[r²SCAN] BeS (space group P63mc): vibrational entropy (50 K) = 0.6 J/(mol K), vibrational entropy (100 K) = 4.6 J/(mol K), vibrational entropy (200 K) = 17.0 J/(mol K), vibrational entropy (298 K) = 29.6 J/(mol K), vibrational entropy (600 K) = 58.8 J/(mol K), vibrational entropy (1000 K) = 82.8 J/(mol K); vs lab value: BeS (F-43m): standard entropy 34 J/(mol K) (298 K)
[r²SCAN] BaGaTeO6 (space group P-31c): vibrational entropy (50 K) = 21.6 J/(mol K), vibrational entropy (100 K) = 63.9 J/(mol K), vibrational entropy (200 K) = 143.1 J/(mol K), vibrational entropy (298 K) = 207.0 J/(mol K), vibrational entropy (600 K) = 343.8 J/(mol K), vibrational entropy (1000 K) = 453.6 J/(mol K)
[r²SCAN] Ag3Sn2Ge3P6 (space group I-43m): vibrational entropy (50 K) = 62 J/(mol K), vibrational entropy (100 K) = 165 J/(mol K), vibrational entropy (200 K) = 333 J/(mol K), vibrational entropy (298 K) = 454 J/(mol K), vibrational entropy (600 K) = 686 J/(mol K), vibrational entropy (1000 K) = 861 J/(mol K)
[r2SCAN+rVV10] magnesium gallium telluride MgGa2Te4 (space group I-42m): vibrational entropy (50 K) = 50.4 J/(mol K), vibrational entropy (100 K) = 119.0 J/(mol K), vibrational entropy (200 K) = 218.4 J/(mol K), vibrational entropy (298 K) = 283.5 J/(mol K), vibrational entropy (600 K) = 402.5 J/(mol K), vibrational entropy (1000 K) = 491.4 J/(mol K)
[r2SCAN+rVV10] Nd4N2Te3 (space group Pnma): vibrational entropy (50 K) = 52.2 J/(mol K), vibrational entropy (100 K) = 135.0 J/(mol K), vibrational entropy (200 K) = 251.1 J/(mol K), vibrational entropy (298 K) = 329.4 J/(mol K), vibrational entropy (600 K) = 477.9 J/(mol K), vibrational entropy (1000 K) = 590.4 J/(mol K)
[r2SCAN+rVV10] CsCl-type barium monotelluride (BaTe): vibrational entropy (50 K) = 24.2 J/(mol K), vibrational entropy (100 K) = 52.2 J/(mol K), vibrational entropy (200 K) = 85.0 J/(mol K), vibrational entropy (298 K) = 104.6 J/(mol K), vibrational entropy (600 K) = 139.2 J/(mol K), vibrational entropy (1000 K) = 164.8 J/(mol K); vs lab value: BaTe (Fm-3m): standard entropy 99.6 J/(mol K) (298 K)
[r2SCAN+U] terbium vanadium oxide TbVO3 (space group Pnma): vibrational entropy (50 K) = 6.0 J/(mol K), vibrational entropy (100 K) = 22.0 J/(mol K), vibrational entropy (200 K) = 60.5 J/(mol K), vibrational entropy (298 K) = 95.0 J/(mol K), vibrational entropy (600 K) = 170.0 J/(mol K), vibrational entropy (1000 K) = 231.0 J/(mol K)
[r²SCAN] CsIOF4 (space group Pnma): vibrational entropy (50 K) = 50.4 J/(mol K), vibrational entropy (100 K) = 106.4 J/(mol K), vibrational entropy (200 K) = 186.2 J/(mol K), vibrational entropy (298 K) = 242.9 J/(mol K), vibrational entropy (600 K) = 354.2 J/(mol K), vibrational entropy (1000 K) = 441.0 J/(mol K)
[r2SCAN+U] CuNi2TeO6 (space group P1): vibrational entropy (50 K) = 8 J/(mol K), vibrational entropy (100 K) = 38 J/(mol K), vibrational entropy (200 K) = 113 J/(mol K), vibrational entropy (298 K) = 180 J/(mol K), vibrational entropy (600 K) = 330 J/(mol K), vibrational entropy (1000 K) = 451 J/(mol K)
[r2SCAN+rVV10] Ga5P3Te3 (space group Pmm2): vibrational entropy (50 K) = 48 J/(mol K), vibrational entropy (100 K) = 131 J/(mol K), vibrational entropy (200 K) = 267 J/(mol K), vibrational entropy (298 K) = 363 J/(mol K), vibrational entropy (600 K) = 546 J/(mol K), vibrational entropy (1000 K) = 684 J/(mol K)
[r2SCAN+rVV10] C2H12ClNNa2O8P2 (space group P2_1/m): vibrational entropy (50 K) = 28 J/(mol K), vibrational entropy (100 K) = 98 J/(mol K), vibrational entropy (200 K) = 244 J/(mol K), vibrational entropy (298 K) = 364 J/(mol K), vibrational entropy (600 K) = 652 J/(mol K), vibrational entropy (1000 K) = 918 J/(mol K)
[r²SCAN] Mg3Ti2O7 (space group Cmc21): vibrational entropy (50 K) = 6 J/(mol K), vibrational entropy (100 K) = 34 J/(mol K), vibrational entropy (200 K) = 115 J/(mol K), vibrational entropy (298 K) = 193 J/(mol K), vibrational entropy (600 K) = 371 J/(mol K), vibrational entropy (1000 K) = 516 J/(mol K)
[r2SCAN+U] Ce2SiO4Te (space group Pbcm): vibrational entropy (50 K) = 20.8 J/(mol K), vibrational entropy (100 K) = 63.2 J/(mol K), vibrational entropy (200 K) = 138.4 J/(mol K), vibrational entropy (298 K) = 195.2 J/(mol K), vibrational entropy (600 K) = 315.2 J/(mol K), vibrational entropy (1000 K) = 411.2 J/(mol K)
[r²SCAN] ThWO4(TeO3) (space group P2_1/c): vibrational entropy (50 K) = 23 J/(mol K), vibrational entropy (100 K) = 67 J/(mol K), vibrational entropy (200 K) = 151 J/(mol K), vibrational entropy (298 K) = 220 J/(mol K), vibrational entropy (600 K) = 368 J/(mol K), vibrational entropy (1000 K) = 489 J/(mol K)
[r²SCAN] calcium magnesium oxide CaMg3O4 (space group Cmmm): vibrational entropy (50 K) = 1.6 J/(mol K), vibrational entropy (100 K) = 16.8 J/(mol K), vibrational entropy (200 K) = 72.8 J/(mol K), vibrational entropy (298 K) = 128.0 J/(mol K), vibrational entropy (600 K) = 249.6 J/(mol K), vibrational entropy (1000 K) = 347.2 J/(mol K)
[r2SCAN+rVV10] cesium silver bromide CsAgBr2 (space group Cmcm): vibrational entropy (50 K) = 55.6 J/(mol K), vibrational entropy (100 K) = 110.8 J/(mol K), vibrational entropy (200 K) = 176.0 J/(mol K), vibrational entropy (298 K) = 214.8 J/(mol K), vibrational entropy (600 K) = 284.0 J/(mol K), vibrational entropy (1000 K) = 335.2 J/(mol K)
[r2SCAN+rVV10] SrGeSe2 (space group Pmc2_1): vibrational entropy (50 K) = 22.4 J/(mol K), vibrational entropy (100 K) = 63.2 J/(mol K), vibrational entropy (200 K) = 122.0 J/(mol K), vibrational entropy (298 K) = 160.0 J/(mol K), vibrational entropy (600 K) = 228.4 J/(mol K), vibrational entropy (1000 K) = 278.8 J/(mol K)
[r²SCAN] PrPtAl intermetallic (space group Pnma): vibrational entropy (50 K) = 17.4 J/(mol K), vibrational entropy (100 K) = 46.2 J/(mol K), vibrational entropy (200 K) = 88.2 J/(mol K), vibrational entropy (298 K) = 115.8 J/(mol K), vibrational entropy (600 K) = 166.8 J/(mol K), vibrational entropy (1000 K) = 204.9 J/(mol K)
[r²SCAN] Th2O(PO4)2 (space group Cmce): vibrational entropy (50 K) = 25 J/(mol K), vibrational entropy (100 K) = 81 J/(mol K), vibrational entropy (200 K) = 183 J/(mol K), vibrational entropy (298 K) = 265 J/(mol K), vibrational entropy (600 K) = 445 J/(mol K), vibrational entropy (1000 K) = 597 J/(mol K)
[r2SCAN+U] barium cobalt ruthenium oxide Ba3CoRu2O9 (space group P-3m1): vibrational entropy (50 K) = 21 J/(mol K), vibrational entropy (100 K) = 87 J/(mol K), vibrational entropy (200 K) = 225 J/(mol K), vibrational entropy (298 K) = 338 J/(mol K), vibrational entropy (600 K) = 572 J/(mol K), vibrational entropy (1000 K) = 756 J/(mol K)
[r2SCAN+rVV10] calcium silver tantalum sulfide CaAgTaS4 (space group Cmcm): vibrational entropy (50 K) = 43.4 J/(mol K), vibrational entropy (100 K) = 100.1 J/(mol K), vibrational entropy (200 K) = 186.9 J/(mol K), vibrational entropy (298 K) = 247.8 J/(mol K), vibrational entropy (600 K) = 363.3 J/(mol K), vibrational entropy (1000 K) = 450.8 J/(mol K)
[r²SCAN] KIn(SeO3)2 (space group Pnma): vibrational entropy (50 K) = 24 J/(mol K), vibrational entropy (100 K) = 76 J/(mol K), vibrational entropy (200 K) = 168 J/(mol K), vibrational entropy (298 K) = 239 J/(mol K), vibrational entropy (600 K) = 390 J/(mol K), vibrational entropy (1000 K) = 511 J/(mol K)
[r2SCAN+U] FeV(PO4)2F2 (space group P-1): vibrational entropy (50 K) = 13 J/(mol K), vibrational entropy (100 K) = 50 J/(mol K), vibrational entropy (200 K) = 143 J/(mol K), vibrational entropy (298 K) = 225 J/(mol K), vibrational entropy (600 K) = 417 J/(mol K), vibrational entropy (1000 K) = 581 J/(mol K)
[r²SCAN] copper cadmium gallium sulfide CuCd2GaS4 (space group Cm): vibrational entropy (50 K) = 43.2 J/(mol K), vibrational entropy (100 K) = 104.0 J/(mol K), vibrational entropy (200 K) = 202.4 J/(mol K), vibrational entropy (298 K) = 272.8 J/(mol K), vibrational entropy (600 K) = 406.4 J/(mol K), vibrational entropy (1000 K) = 506.4 J/(mol K)
[r2SCAN+U] Cs3MnF7 (space group P4/mbm): vibrational entropy (50 K) = 74 J/(mol K), vibrational entropy (100 K) = 163 J/(mol K), vibrational entropy (200 K) = 292 J/(mol K), vibrational entropy (298 K) = 382 J/(mol K), vibrational entropy (600 K) = 559 J/(mol K), vibrational entropy (1000 K) = 695 J/(mol K)
[r²SCAN] rhombohedral Ba2BiTaO6: vibrational entropy (50 K) = 45 J/(mol K), vibrational entropy (100 K) = 114 J/(mol K), vibrational entropy (200 K) = 225 J/(mol K), vibrational entropy (298 K) = 306 J/(mol K), vibrational entropy (600 K) = 466 J/(mol K), vibrational entropy (1000 K) = 590 J/(mol K)
[r2SCAN+rVV10] CaMg2Bi2 intermetallic (space group P-3m1): vibrational entropy (50 K) = 32.0 J/(mol K), vibrational entropy (100 K) = 79.5 J/(mol K), vibrational entropy (200 K) = 150.5 J/(mol K), vibrational entropy (298 K) = 197.0 J/(mol K), vibrational entropy (600 K) = 282.0 J/(mol K), vibrational entropy (1000 K) = 345.0 J/(mol K)
[r2SCAN+rVV10] YAgTeSe (space group Cmm2): vibrational entropy (50 K) = 34.0 J/(mol K), vibrational entropy (100 K) = 79.6 J/(mol K), vibrational entropy (200 K) = 140.8 J/(mol K), vibrational entropy (298 K) = 178.8 J/(mol K), vibrational entropy (600 K) = 247.6 J/(mol K), vibrational entropy (1000 K) = 298.4 J/(mol K)
[r2SCAN+rVV10] Ba2(CN2)Cl2 (space group C2/m): vibrational entropy (50 K) = 29.4 J/(mol K), vibrational entropy (100 K) = 81.2 J/(mol K), vibrational entropy (200 K) = 161.7 J/(mol K), vibrational entropy (298 K) = 216.3 J/(mol K), vibrational entropy (600 K) = 322.0 J/(mol K), vibrational entropy (1000 K) = 405.3 J/(mol K)
[r²SCAN] SrHf4(AsO4)6 (space group R-3): vibrational entropy (50 K) = 80 J/(mol K), vibrational entropy (100 K) = 224 J/(mol K), vibrational entropy (200 K) = 508 J/(mol K), vibrational entropy (298 K) = 738 J/(mol K), vibrational entropy (600 K) = 1242 J/(mol K), vibrational entropy (1000 K) = 1659 J/(mol K)
[r²SCAN] Mg5Pt10Si16 (space group F-43m): vibrational entropy (50 K) = 78 J/(mol K), vibrational entropy (100 K) = 260 J/(mol K), vibrational entropy (200 K) = 604 J/(mol K), vibrational entropy (298 K) = 862 J/(mol K), vibrational entropy (600 K) = 1367 J/(mol K), vibrational entropy (1000 K) = 1755 J/(mol K)
[r²SCAN] HfAuGa intermetallic (space group F-43m): vibrational entropy (50 K) = 12.9 J/(mol K), vibrational entropy (100 K) = 41.1 J/(mol K), vibrational entropy (200 K) = 84.3 J/(mol K), vibrational entropy (298 K) = 112.5 J/(mol K), vibrational entropy (600 K) = 163.8 J/(mol K), vibrational entropy (1000 K) = 201.6 J/(mol K)